Simulation summary

MACE-MPA-0 (machine-learned potential) gives Ni3Sn2Sb [Cmcm] a formation energy of -0.27 eV/atom.